Calculated properties

DFT-r2SCAN run on NdVO2N (Pna21) finished: conventional cell volume = 231.8 Å³, number of formula units Z = 4
optB88-vdW run on Cd4 Hg1 S5 (I4̄) finished: unit cell volume = 510.9 Å³, number of formula units Z = 2, volume per atom = 25.54 Å³
DFT-r2SCAN run on Ga3 O7 V1 (R3m) finished: unit cell volume (hexagonal axes, Z = 3) = 391.8 Å³, volume per atom = 11.87 Å³
revPBE run on VNbN2 (P-6m2) finished: unit cell volume (Z = 1) = 39.63 Å³
DFT (LDA) run on O2 Ti1 (P4₂/nmc) finished: unit cell volume = 56.03 Å³, number of atoms in the cell = 6, volume per atom = 9.339 Å³
DFT-r2SCAN run on Al1 V4 (I4/mmm) finished: cell volume V (40 atoms) = 564.4 Å³, volume per atom = 14.11 Å³
DFT-r2SCAN run on Pd8 Zr1 (I4/mmm) finished: conventional cell volume (18 atoms) = 278.5 Å³, volume per atom = 15.47 Å³
optB88-vdW run on CsCl-type RuSi finished: unit cell volume = 25.72 Å³, number of atoms in the cell = 2